Calculated properties

Within r²SCAN, harmonic, TiSnO4 [Cmmm] is found to have a highest phonon at Γ without the LO shift by r2SCAN of 785 cm⁻¹, a most imaginary phonon (negative, or 0 if there is none) by r2SCAN of -104 cm⁻¹, a lowest optical phonon at Γ (negative if imaginary) by r2SCAN of -104 cm⁻¹, a top of the phonon spectrum by r2SCAN of 810 cm⁻¹ and a lowest phonon among the waves that double the cell (negative if imaginary) by r2SCAN of -93 cm⁻¹.